DFT results

When orthorhombic Mo<sub>2</sub>UO<sub>8</sub> [Pban] is calculated with r²SCAN+U, the magnetic moment is 0.00 μB per atom. When valence-band holes in orthorhombic Ca<sub>2</sub>GeO<sub>4</sub> [Pnma] is calculated with HSE06+SOC, the largest ratio of power factor to scattering time at 300 K is 9.3 ×10¹⁰ W/(m K² s), the largest ratio of power factor to scattering time at 600 K is 13 ×10¹⁰ W/(m K² s) and the largest ratio of power factor to scattering time at 900 K is 14 ×10¹⁰ W/(m K² s).